Computed values

[PBEsol] delafossite CuAlO2 [R-3m], at 2 GPa: change in volume = -1.123 %
[PBEsol] alpha-MoB2, at 12 GPa: change in volume = -3.435 %
[r2SCAN] CaCN2 [R-3m, #166], at 10 GPa: change in volume = -10.64 %
[r2SCAN] tetragonal CaC2, at 5 GPa: change in volume = -7.037 %
[PBEsol] CaMg2As2 [P-3m1, #164], at 1 GPa: change in volume = -1.800 %
[PBEsol] MgZnSSe [P3m1, #156], at 6 GPa: change in volume = -8.067 %
[PBEsol] ZnO, at 12 GPa: change in volume = -6.730 %
[PBEsol] LiBaAs [P-6m2], at 1 GPa: change in volume = -2.516 %
[PBEsol] B2AsSb [R3m, #160], at 2 GPa: change in volume = -1.606 %
[PBEsol] 3R-CuGaO2, at 10 GPa: change in volume = -5.468 %
[PBEsol] InN, at 1.5 GPa: change in volume = -1.062 %
[PBEsol] WC-type NbN, at 4.5 GPa: change in volume = -1.293 %
[PBEsol] gamma-TiCu [P4/nmm], at 6 GPa: change in volume = -3.697 %